First-principles data

## amorphous Be0.7Ta0.3O1.45 on 4H-SiC
dielectric-dependent PBE0 results
remark: a learned potential made the glass
theoretical gate dielectric bandgap: 6.505 eV

## tetragonal Rh₄Ir₅ (I4/mmm)
r²SCAN results
N(EF): 0.90 per eV per atom